Compound	Space group	Theory	Result
Ca<sub>4</sub>BiTe<sub>2</sub>Br	I4/mmm, #139	r2SCAN	average high-frequency dielectric constant 6.356; long-wavelength refractive index n<sub>∞</sub> averaged over polarisation directions 2.521
LiYBr4	P2/m	r2SCAN+rVV10	density-of-states mass m<sub>d</sub>* for holes 3.6 m_e; effective density of states at the valence band edge at 300 K 1.7e+20 cm⁻³; energy separation ΔE to the next valence band 0.17 eV